Calculated properties

formula  space group  theory  result
intermetallic CaLi  Pm$\bar{3}$m, #221  SevenNet-0 (machine-learned potential)  volume of the conventional unit cell 62.62 Å³; number of formula units Z 1
FrSO3F  P21/c  r²SCAN  volume of the conventional unit cell 475.7 Å³; number of atoms in the cell 24
KWO$_{3}$ (potassium tungsten oxide)  Pm$\bar{3}$m, #221  r²SCAN  volume of the conventional unit cell (5 atoms) 60.40 Å³
intermetallic Ti$_{3}$Al$_{5}$  Fmm2, #42  HSEsol  volume of the conventional unit cell 512.9 Å³; number of formula units Z 4; volume per atom 16.03 Å³
ScRuB$_{4}$ (scandium ruthenium boride)  Cmmm, #65  GGA-PBE  volume of the conventional unit cell (24 atoms) 227.3 Å³
intermetallic TiZrCu  I4mm, #107  r²SCAN  volume of the conventional unit cell 103.3 Å³; number of formula units Z 2
WZrS4  I-4  GGA-PBE  volume of the conventional unit cell 323.9 Å³; number of atoms in the cell 12
Sr$_{2}$PdLiN (strontium palladium lithium nitride)  P4/mmm, #123  LDA  volume of the conventional unit cell 99.57 Å³; number of atoms in the cell 5; volume per atom 19.91 Å³
Cd5Zn2Se7  R3m  Stillinger-Weber (force field)  volume of the conventional unit cell (hexagonal axes, 42 atoms) 1098 Å³
SiSe (silicon monoselenide)  Pnma, #62  vdW-DF-cx  volume of the conventional unit cell (8 atoms) 167.8 Å³
In$_{3}$Na$_{2}$BrCl$_{4}$  C2/m, #12  r²SCAN  volume of the conventional unit cell (Z = 2) 572.2 Å³; volume per atom 28.61 Å³
BaAu$_{9}$Sb$_{2}$ (barium gold antimonide)  R$\bar{3}$m, #166  r²SCAN  volume of the conventional unit cell (hexagonal axes, Z = 3) 842.0 Å³
ordered MoSe$_{1.5}$Te$_{0.5}$  P$\bar{3}$m1, #164  optB86b-vdW  volume of the conventional unit cell (12 atoms) 259.5 Å³; volume per atom 21.63 Å³
MgSn$_{3}$Se$_{4}$ (magnesium tin selenide)  Pm$\bar{3}$m, #221  GGA-PBE  volume of the conventional unit cell 211.2 Å³; number of atoms in the cell 8
intermetallic MgLa$_{3}$Al$_{2}$  P4/mmm, #123  r2SCAN+SOC  volume of the conventional unit cell (Z = 1) 173.9 Å³
AlTi$_{2}$C MAX phase  -  SCAN  volume of the conventional unit cell 110.2 Å³; number of formula units Z 2